CrSbF6 (R-3) was studied in GGA-PBEsol, where its bulk modulus equals 13 GPa.
BiSbTe (Pnma) was studied in r2SCAN+rVV10, where its bulk modulus equals 28 GPa.
CoBPO4(OH)2 (P3121) was studied in r2SCAN+U, where its bulk modulus equals 102 GPa.
Within GGA-PBEsol, In2Ga2AlSb5 (R3m) is found to have a bulk modulus of 47 GPa.
ZnSc6S4 (Cmcm) was studied in r²SCAN, where its bulk modulus equals 94 GPa.
C12H12N2Te2 (P-1) was studied in r2SCAN+rVV10, where its bulk modulus equals 11 GPa.
HfBi6Te2 (P-3m1) was studied in r2SCAN+D4, where its bulk modulus equals 25 GPa.
Pd4Au3Sn (I4/mmm) was studied in r²SCAN, where its bulk modulus equals 162 GPa.
Within MACE-MPA-0 (machine-learned potential), Ti3W3Ge2Si (P-62m) is found to have a bulk modulus of 203 GPa.
CrB-type yttrium monosilicide (Cmcm) was studied in r²SCAN, where its bulk modulus equals 93 GPa.
Within r²SCAN, LaB2O4F (Pbca) is found to have a bulk modulus of 85 GPa.
Within r²SCAN, LaNi2Si (Cmcm) is found to have a bulk modulus of 112 GPa.
CoNi2 (Pm) was studied in r²SCAN, where its bulk modulus equals 221 GPa.
WMo2 (Fmmm) was studied in r²SCAN, where its bulk modulus equals 288 GPa.
ScTi2Pd2In3 (Amm2) was studied in r²SCAN, where its bulk modulus equals 108 GPa.
Ba5Fe8Co2As10 (I4/m) was studied in r²SCAN, where its bulk modulus equals 59 GPa.
CsPbSb (R3m) was studied in PET-OMat-S (machine-learned potential), where its bulk modulus equals 17 GPa.
Co2NiPt2Cu (I4/mmm) was studied in GGA-PBEsol, where its bulk modulus equals 234 GPa.
Zr2MoB2 (P4/mbm) was studied in r²SCAN, where its bulk modulus equals 199 GPa.
SrCo3O6 (C2/m) was studied in r2SCAN+U, where its bulk modulus equals 123 GPa.
Within r²SCAN, ZnGa2SiAs4 (I-42m) is found to have a bulk modulus of 75 GPa.
ScRuSi2 (Pnma) was studied in r²SCAN, where its bulk modulus equals 137 GPa.
FeP4O11 (iron(II) ultraphosphate) (P-1) was studied in r2SCAN+U, where its bulk modulus equals 31 GPa.
LaNi3Zn2 (P6/mmm) was studied in r²SCAN, where its bulk modulus equals 121 GPa.